- KTi2BiTe (potassium titanium bismuth telluride) in I4mm, double counting: fixed, bands: r2scan, kelvin: 600: r2SCAN+DMFT at 600 K with a fixed double counting, paramagnetic charge gap of the paramagnetic DMFT solution 0.0 eV, maximum single-axis long-lived local moment of the paramagnetic phase from DMFT 0.70 Bohr magnetons, largest unscreened (instantaneous) local moment along one axis within DMFT 1.72 Bohr magnetons
- KInTe2 (potassium indium telluride) in I4/mcm: HSE06 with spin–orbit coupling Seebeck coefficient at zero doping and T = 900 K -492 μV K⁻¹
- intermetallic Ba2Sr3Zn2 in Cmmm: r2SCAN mean Bader charge on barium atoms 0.74 e, mean Bader charge on strontium atoms 0.65 e, mean Bader charge on zinc atoms -1.71 e
- Rb2PdO2 in Immm: LDA (remark: doubtful: it includes the strain energy of another functional's geometry) ΔEf -1.24 eV/atom
- Ti6AgSn in P-6m2: r2SCAN shear modulus μ 39.7 GPa, Young's modulus (Y) 106 GPa, Poisson's ratio σ 0.34, crystal density 6.02 g/cc, B 110 GPa, universal anisotropy index (5G_V/GR + KV/KR − 6) 0.57
- SrOs2O6 (strontium osmium oxide) in P-31m: r2SCAN mean atomic volume 13.9 Å³/atom
- Mg6SeS5 in C2/m, substitutional Li on the Mg site, Wyckoff site 4i, x = 0.26, y = 0, z = 0.75: DD-RSH-CAM (remark: further charges may be stable) (+/−) transition level above the valence band 0.49 eV, (+/−) transition level below the conduction band 3.64 eV
- GaSO4F in C2/c: r2SCAN second-order elastic constant C44 38.2 GPa, second-order elastic constant C55 81.9 GPa, second-order elastic constant C66 54.4 GPa, second-order elastic constant C15 -36.5 GPa, second-order elastic constant C25 7.3 GPa, second-order elastic constant C35 11.2 GPa
- intermetallic FeRu4Ir4 in I4/mmm: r2SCAN D(EF) with spin-orbit interaction 0.94 per eV per atom, spin-orbit-corrected cohesive energy E_coh 6.08 eV/atom
- Ba2BiScS5 in Cmc21: HSE06 computed Eg 1.61 eV
- Ag2IrBr6 (silver iridium bromide) in Fm-3m: PET-OMat-S (machine-learned potential) mean atomic volume 28.0 Å³/atom
- LaY3(BO3)4 in R32, holes: HSE06 with spin–orbit coupling thermopower at 600 K for a doping level of 1e+18 cm⁻³ 697 μV K⁻¹, thermopower at 600 K for a doping level of 1e+19 cm⁻³ 500 μV K⁻¹, thermopower at 600 K for a doping level of 1e+20 cm⁻³ 306 μV K⁻¹, thermopower at 600 K for a doping level of 1e+21 cm⁻³ 144 μV K⁻¹
- Mn2NbSi (manganese niobium silicide) in Fm-3m, u: 8.4, j: 1.03, double counting: fixed, bands: r2scan, kelvin: 600: r2SCAN+DMFT at 600 K with U = 8.4 eV, J = 1.03 eV and a fixed double counting, paramagnetic charge gap of the paramagnetic DMFT solution 0.0 eV, maximum single-axis long-lived local moment of the paramagnetic phase from DMFT 0.71 Bohr magnetons, largest unscreened (instantaneous) local moment along one axis within DMFT 2.08 Bohr magnetons
- ordered MgTe0.5S0.5 in R3m, hole-type charge carriers: HSE06 with spin–orbit coupling maximum S²σ/τ at 300 K 7.0 ×10¹⁰ W/(m K² s), maximum S²σ/τ at 600 K 13 ×10¹⁰ W/(m K² s), maximum S²σ/τ at 900 K 18 ×10¹⁰ W/(m K² s)
- intermetallic MgAu4Bi5 in C2/m: r2SCAN+rVV10 optical reflectivity R at 450 nm 63 %, optical reflectivity R at 550 nm 64 %, optical reflectivity R at 633 nm 65 %, optical reflectivity R at 650 nm 66 %
- Hf3ZrMo2N6 (hafnium zirconium molybdenum nitride) in P-6m2: rVV10 mean atomic volume 11.5 Å³/atom